compound  space group  case  functional  remark  result
monoclinic Cu<sub>2</sub>GeS<sub>3</sub>  -  -  r2SCAN + spin-orbit coupling  The undoped crystal's own electrons and holes change the coefficient by 10 μV/K or more up to 10¹⁹ per cm³ at 600 K and up to 10¹⁹ at 900 K, and the second set's often at heavier doping and lower temperature too. Those values, of which some even have their sign reversed, hang on the gap, and on giving electrons and holes the same relaxation time. r2SCAN usually makes a gap too narrow. HSE06 gives these bands a gap of 1.20 eV  intrinsic thermopower at 300 K -409 uV/K; intrinsic thermopower at 600 K -189 uV/K; intrinsic thermopower at 900 K -102 uV/K
Sn<sub>2</sub>STe<sub>3</sub>  Cm, no. 8  -  PET-MAD-S 1.6 (machine-learned potential)  doubtful: it includes the strain energy of another functional's geometry  formation energy per atom -0.16 eV/atom
AuAg<sub>6</sub>Pd  P-6m2, no. 187  -  r²SCAN  -  asymmetry parameter of the electric field gradient at Pd 0.00
Ca<sub>2</sub>BN<sub>2</sub>Cl (10-14) surface  R-3m, no. 166  -  r²SCAN  -  surface energy 0.62 J m⁻²
Ga<sub>2</sub>Ag<sub>3</sub>Ca  Cmmm, no. 65  -  HISS  -  lowest optical phonon frequency at Γ (imaginary shown as negative) 54.39 cm⁻¹
Ga<sub>2</sub>ZnW  I-4m2, no. 119  -  r²SCAN  doubtful: differences from other cells or methods may come from unequal k-meshes, smearings or other settings  G<sub>H</sub> 105.2 GPa; E<sub>VRH</sub> 260.2 GPa; C<sub>11</sub> 290.3 GPa; C<sub>12</sub> 146.1 GPa; C<sub>13</sub> 77.54 GPa; C<sub>33</sub> 305.1 GPa
W<sub>2</sub>HfS<sub>8</sub>  P-3m1, no. 164  -  vdW-DF2  without LO-TO splitting  highest-frequency Γ mode without LO–TO splitting 496 cm⁻¹
GaTi<sub>4</sub>C<sub>2</sub>S (11-20) surface  P-6m2, no. 187  4.7 Å thin film  r²SCAN  -  density of states within about 0.2 eV of the Fermi energy 0.622 states/eV per atom
ThY<sub>3</sub>Cs<sub>3</sub>Te<sub>8</sub>  R-3m, no. 166  -  r2SCAN+rVV10  -  shortest Y–Te bond length 3.09 Å; shortest Th–Te bond length 3.15 Å; shortest Cs–Te bond length 3.79 Å
Ni6SiAs  P4/mmm  -  PET-OMat-S (machine-learned potential)  -  lowest optical phonon frequency at Γ (imaginary shown as negative) 121.8 cm⁻¹
YTe2  C2/m  -  HSE  -  calculated SOC-corrected band gap 0.00 eV
Ge<sub>4</sub>Se<sub>3</sub>S  P-1, no. 2  substitutional fluorine impurity at the selenium site, Wyckoff 2i, x = 0.3, y = 0.81, z = 0.85, growth conditions giving the defect its lowest formation energy  r2SCAN+rVV10 with HSE06 band edges  -  defect formation energy ΔH<sub>D</sub>,q (q = +1, E<sub>F</sub> = E<sub>V</sub>) 0.52 eV; defect formation energy ΔH<sub>D</sub>,q (q = 0, E<sub>F</sub> = E<sub>V</sub>) 1.77 eV; defect formation energy ΔH<sub>D</sub>,q (q = -1, E<sub>F</sub> = E<sub>V</sub>) 2.55 eV
KCaBe<sub>2</sub>B<sub>2</sub>O<sub>6</sub>F  P-31c, no. 163  T/K = 300  r²SCAN  -  lattice heat conductivity 4.6 W m-1 K-1; isotopically pure κ<sub>ph</sub> 4.6 W m-1 K-1; κ<sub>ph</sub> with boundary scattering for 100 nm grains 3.7 W m-1 K-1; lattice thermal diffusivity (D<sub>lat</sub>) 1.9 mm²/s; C<sub>V</sub>/V 2.40 MJ/(m³ K); heat-capacity-weighted anharmonic phonon linewidth as a percentage of frequency 2.3
BiIrTe  P213  holes  r2SCAN + spin-orbit coupling  The undoped crystal's own electrons and holes change the coefficient by 10 μV/K or more up to 10¹⁸ per cm³ at 600 K and up to 10¹⁹ at 900 K, and the second set's often at heavier doping and lower temperature too. Those values hang on the gap, and on giving electrons and holes the same relaxation time. r2SCAN usually makes a gap too narrow. HSE06 gives these bands a gap of 0.86 eV  Seebeck coefficient at 600 K and a carrier concentration of 1e+18 cm⁻³ 432 uV/K; Seebeck coefficient at 600 K and a carrier concentration of 1e+19 cm⁻³ 414 uV/K; Seebeck coefficient at 600 K and a carrier concentration of 1e+20 cm⁻³ 229 uV/K; Seebeck coefficient at 600 K and a carrier concentration of 1e+21 cm⁻³ 86 uV/K
Pd<sub>7</sub>CaSr<sub>2</sub>B<sub>2</sub>  R-3m, no. 166  -  r²SCAN  -  bare intraband plasma frequency ħω_p 2.72 eV; minimum Drude plasma frequency over polarization directions 2.11 eV; lowest bulk plasmon energy 9.61 eV; plasmonic figure of merit −ε′/ε″ at 633 nm 0.02; percentage of solar radiation absorbed by an opaque slab 43 %; luminous transmittance of a 10 nm thick film 29 %
Tb₆NiBr₁₀  P1̄  -  r2SCAN+rVV10  -  elastic constant C<sub>11</sub> 53.2 GPa; elastic constant C<sub>12</sub> 11.2 GPa; elastic constant C<sub>13</sub> 9.5 GPa; elastic constant C<sub>22</sub> 55.8 GPa; elastic constant C<sub>23</sub> 12.2 GPa; elastic constant C<sub>33</sub> 46.1 GPa
Al<sub>5</sub>NbTi<sub>2</sub>  I4/mmm, no. 139  -  r²SCAN  -  theoretical density 4.23 g/cm³; E<sub>hull</sub> (compound itself excluded from the hull) 29 meV per atom; cohesive energy 4.65 eV/atom; total DOS at the Fermi energy 0.61 per eV per atom
AuLaAs  P6<sub>3</sub>/mmc, no. 194  substitutional platinum impurity at the gold site, site fraction 1/8  r²SCAN  -  density of states within about 0.4 eV of the Fermi energy 0.610 states/eV per atom
IrLa<sub>4</sub>TeSe<sub>2</sub>  P2/m, no. 10  -  r2SCAN+rVV10  -  shear modulus of elasticity 32.6 GPa; Young modulus 83.7 GPa; Poisson's ratio σ 0.29; theoretical density 7.23 g/cm³; bulk modulus (K) 64.9 GPa; A<sub>U</sub> 1.0
Hf<sub>2</sub>Mg<sub>2</sub>AsP<sub>3</sub>  Pm, no. 6  under 3 GPa pressure  r²SCAN  -  cell length a 6.458 Å; lattice constant b 3.724 Å; unit cell dimension c 6.547 Å; theoretical density 6.401 g/cm³; mean NN distance 2.622 Å; minimum distance from Mg to its nearest neighbors 2.630 Å
Cu<sub>2</sub>Rh<sub>2</sub>Ni<sub>5</sub>  C2/m, no. 12  -  r²SCAN  -  calculated band gap 0.00 eV
NiHf<sub>2</sub>Ge<sub>2</sub>  C2/m, no. 12  -  LDA  -  density of states within about 0.2 eV of the Fermi energy 0.508 states/eV per atom
NiMg<sub>2</sub>Sc  I4/mmm, no. 139  -  r²SCAN  -  real relative permittivity (n² − k²) at 633 nm -3.6; imaginary part of the dielectric function at 633 nm 12
NaTl2F7  R-3m  -  r²SCAN  -  shortest Tl–F bond length 2.10 Å; shortest Na–F bond length 2.42 Å
PdSbF6  Fm-3m  (001) surface, 12.5 Å film  MGGAC  -  density of states within about 0.2 eV of the Fermi energy 0.670 states/eV per atom
InB<sub>4</sub>PSb<sub>4</sub>  I-4, no. 82  -  HSE  -  formation energy per atom 0.29 eV/atom
EuTaO4  C2/c  -  r²SCAN  -  average Bader volume of Eu 14.3 Å³; average Bader volume of Ta 9.6 Å³; average Bader volume of O 13.1 Å³
Ag<sub>2</sub>Te  P2<sub>1</sub>2<sub>1</sub>2<sub>1</sub>, no. 19  -  HSE  -  calculated direct band gap 0.497 eV
Zn<sub>2</sub>Ni<sub>3</sub>Sb  P-3m1, no. 164  -  r²SCAN  -  formation energy per atom -0.15 eV/atom
CeTlTe<sub>2</sub>  R-3m, no. 166  -  r2SCAN+rVV10  -  electron occupation of the 6s subshell per thallium atom 1.9; band center ε_6s − E<sub>VBM</sub> of occupied Tl states -4.94 eV; electron occupation of the 6p subshell per thallium atom 1.0; electron occupation of the 5d subshell per cerium atom 1.8; electron occupation of the 4f subshell per cerium atom 1.2; band center ε_4f − E<sub>VBM</sub> of occupied Ce states -0.14 eV
amorphous Ge47Sb9Se29Te15  -  -  r2SCAN+rVV10  a learned potential made the glass; this method failed its lab check; its conductivities tend to be low  Allen-Feldman thermal conductivity at 600 K 0.190 W m-1 K-1
C<sub>30</sub>H<sub>30</sub>CoF<sub>6</sub>N<sub>6</sub>O<sub>2</sub>  P-1, no. 2  -  r2SCAN+rVV10  -  E<sub>hull</sub> 278 meV per atom; cohesive energy 4.89 eV/atom; theoretical density 1.58 g/cm³